{"compound": "MgHgGe2As4", "space_group": "I-4", "method": "PET-OMat-S (machine-learned potential)", "V/N [Å3/atom]": 26}